{"compound": "SnRh2Sc3", "space_group": "#123", "method": "r²SCAN", "N(EF) with SOC [per eV per atom]": 0.38}
{"compound": "pyrite-type magnesium peroxide", "method": "r²SCAN", "centroid of the Mg-projected phonon DOS [cm^-1]": 343, "centroid of the O-projected phonon DOS [cm^-1]": 466}
{"compound": "AlTaN2", "space_group": "#156", "system": "(11-20) face, 6.2 Å film", "method": "TASK", "conduction band minimum below the vacuum level [eV]": 2.25}
{"compound": "Ca2LiNS", "space_group": "#123", "method": "r²SCAN", "energy above the hull (EAH) [meV atom⁻¹]": 35, "cohesive energy per atom [eV per atom]": 4.11, "density [g/cm3]": 2.52}